crystal & symmetry & method & other spins edge below the valence band top [eV] & other spins edge above the conduction band bottom [eV] \\
\hline
Na$_2$PuO$_4$ & #55 & r2SCAN+U & 0.39 & 0.80 \\
BaMnGe$_2$Cl$_8$ & #2 & r2SCAN+U+rVV10 & 0.19 & 0.08 \\
UI2Br2 & C2/c & r2SCAN+rVV10 & 0.42 & 1.02 \\
(NH$_4$)$_2$CrF$_5$·6H$_2$O & #165 & r2SCAN+U+rVV10 & 1.34 & 0.39 \\
EuHfSi2O7 & C2 & r2SCAN & 4.78 & 0.19 \\
Cr2PaMoO8 & C2 & r2SCAN+U & 1.20 & 0.85 \\
KSrPuBr$_6$ & #163 & r2SCAN+U & 1.10 & 1.71 \\
Ba$_4$MnSn$_3$O$_{12}$ & #229 & r2SCAN+U & 0.08 & 1.11 \\
LiTl2VCl5 & Cmc21 & r2SCAN+U+rVV10 & 1.05 & 0.00 \\
Na$_2$Cu(NO$_3$)$_4$ & #14 & r2SCAN+U & 0.41 & 1.49 \\
CsPbMn$_2$Cl$_8$ & #147 & r2SCAN+U+rVV10 & 0.23 & 4.00 \\
ZnMn$_3$O$_7$·3H$_2$O & #148 & r2SCAN+U+rVV10 & 0.42 & 0.40 \\
RbNp(PO$_4$)$_2$ & #12 & r2SCAN+U & 0.05 & 0.77 \\
Cs$_2$KFeF$_6$ double perovskite & - & r2SCAN+U & 0.91 & 2.84 \\
Sc7V9O24 & P1 & r2SCAN+U & 2.36 & 0.93 \\
C$_{16}$H$_{12}$CoN$_2$O$_4$ & #9 & r2SCAN+rVV10 & 0.57 & 0.34 \\